| Crystal | Space group | Theory | Result |
|---|---|---|---|
| orthorhombic KBa2Fe3O6 | Fmmm, #69 | PBE+U | cell volume (96 atoms) 1595 Å³ |
| Co8Cu | I4/mmm | r²SCAN | unit cell volume 196.2 Å³; number of atoms in the cell 18; volume per atom 10.90 Å³ |
| orthorhombic In3Al2P2As3 | Imm2, #44 | optB88-vdW | unit cell volume 513.7 Å³; number of formula units Z 2 |
| rhombohedral Li2SeI6 | R-3, #148 | HSE06+D3 | conventional cell volume (hexagonal axes, Z = 3) 908.8 Å³ |